Simulation summary

vdW-DF3-opt1 predicts that HfTe₃ (hafnium tritelluride) [P2₁/m] has a cell volume (Z = 2) of 227.3 Å³.